DFT results

With r²SCAN, we obtain for PdAgAu4 (P-1, No. 2) a nearest neighbours (Au–Au) of 2.82 Å, a nearest neighbours (Pd–Au) of 2.82 Å and a nearest neighbours (Ag–Au) of 2.86 Å.

With r2SCAN+U and HSE06, we obtain for Magnéli phase Ti7O13 a static dielectric constant of 42.

Calculations on Sc5CO5 (C2/m) with r²SCAN yield a bulk modulus of 171 GPa.

With r2SCAN+rVV10, we obtain for NbNi2Se3 (P21/m, No. 11) a mean Bader charge (Ni) of 0.12 e, a mean Bader charge (Nb) of 1.51 e and a mean Bader charge (Se) of -0.58 e.

Calculations on Y4AlGaSn4 (Pmmm, No. 47) (superlattice with 1/1 periodicity) with HSE yield a density of states within about 0.4 eV of the Fermi level of 0.383 states/eV per atom.

Calculations on amorphous Ge–Se–S (23 at.% Ge, 53 at.% Se and 24 at.% S) with r2SCAN+rVV10 (remark: a learned potential made the glass) yield a harmonic heat capacity (500 K) of 0.365 J/(g K) and a harmonic heat capacity (600 K) of 0.369 J/(g K).

Calculations on C5H6AgClN4O6 (P-1, No. 2) with HSE yield a computed least direct gap of 4.10 eV and a computed band gap with spin-orbit coupling of 3.97 eV.

Calculations on Sr3SnTe4 (R-3m, No. 166) with HSE yield a computed band gap of 1.9 eV.

With r2SCAN shifted to the HSE06 gap, we obtain for Sr6Ir(CN2)2N3 (P21212) a refractive index at long wavelengths of 2.39, an electronic permittivity of 5.73, a refractive index at 589 nm of 2.72, a birefringence at long wavelengths of 0.329, a birefringence at 589 nm of 0.568 and an onset of direct absorption at 1 per μm of 1.72 eV.

With r2SCAN+U, we obtain for Co3B7O13I (R3c, No. 161) (evaluated at temperature T = 300 K) a lattice thermal conductivity of 6.5 W/(m K), an isotopically pure lattice thermal conductivity of 6.5 W/(m K), a lattice thermal conductivity in 100 nm grains of 4.2 W/(m K), a lattice thermal diffusivity of 2.7 mm²/s, an isochoric heat capacity of 2.42 MJ/(m³ K) and a heat capacity weighted anharmonic linewidth percent of frequency of 0.92.

Calculations on the (10-11) surface of hexagonal ZrO (P-62m) (ending in O over Zr) with r²SCAN yield a surface energy of 1.7 J/m2.

Calculations on H4NiO2I2 (Pmna, No. 53) (under 2.5 GPa) with LDA+U yield a largest spin moment on one atom of 1.645 μB.

Calculations on the Mg_Hf-La_Hf complex in ordered Hf0.5Zr0.5O2 (Pc, No. 7) (ordered alloy structure) with HSE (remark: the host may rearrange around La_Hf–Mg_Hf(+1)) yield a net spin moment (charge +1) of 2 μB.

Calculations on tetragonal NbP (101)/orthorhombic AgCu2PS4 (110) with r2SCAN+rVV10 yield a shortest distance across of 2.19 Å and an interface dipole of -0.50 eV.

Calculations on Pm-3m RuAl(111) on Fm-3m ZrO2(111) with r2SCAN+rVV10 yield a shortest distance across of 1.86 Å.

Calculations on Ni2Cu2Sn (I4mm, No. 107) with LDA yield a density of states within about 0.2 eV of the Fermi level of 0.563 states/eV per atom.

With r²SCAN, we obtain for CoMnS4 (P21/c, No. 14) a quadrupole coupling size (Mn) of 11.3 MHz and a highest NQR line (Mn) of 3.28 MHz.

Calculations on InTe (R3m) with r2SCAN+rVV10 yield an elastic constant (C11) of 57.3 GPa, an elastic constant (C12) of 18.1 GPa, an elastic constant (C13) of 10.8 GPa, an elastic constant (C33) of 27.6 GPa, an elastic constant (C44) of 9.6 GPa and an elastic constant (C14) of 2.7 GPa.

Calculations on an In_Si center in B20 RuSi with HSE yield a transition level above valence band (0/-1) of 0.01 eV and a transition level below conduction band (0/-1) of 0.75 eV.

Calculations on C4H5ON2I (P-1) with r2SCAN+rVV10 yield a field gradient Vzz (O) of 17.4 ×10²¹ V/m², a field gradient's asymmetry (O) of 0.49, a quadrupole coupling size (O) of 10.8 MHz, a highest NQR line (O) of 3.09 MHz, a field gradient Vzz (I) of 116 ×10²¹ V/m² and a field gradient's asymmetry (I) of 0.03.

With r²SCAN, we obtain for Na4Al3Ge3O12Br sodalite a nearest neighbours (Ge–O) of 1.74 Å, a nearest neighbours (Al–O) of 1.75 Å, a nearest neighbours (Na–O) of 2.31 Å and a nearest neighbours (Na–Br) of 2.85 Å.

With GGA-PBEsol, we obtain for Sc2InGa3N6 (P-3m1, No. 164) an elastic Debye temperature of 607.3 K.

Calculations on MnFe3PtNi (Pmm2, No. 25) (under 2.5 GPa) with r²SCAN yield a density of states within about 0.2 eV of the Fermi level of 0.554 states/eV per atom, a spin polarisation near the Fermi level of -45.04 % and a largest spin moment on one atom of 3.378 μB.

With r2SCAN+rVV10, we obtain for a statistically disordered mixed crystal of Cu2CdGeTeSe3 (I-42m, No. 121) a mean nearest neighbour distances (Cu–Te) of 2.54 Å, a mean nearest neighbour distances (Cu–Se) of 2.41 Å, a mean nearest neighbour distances (Cd–Te) of 2.80 Å, a mean nearest neighbour distances (Cd–Se) of 2.66 Å, a mean nearest neighbour distances (Ge–Te) of 2.59 Å and a mean nearest neighbour distances (Ge–Se) of 2.41 Å.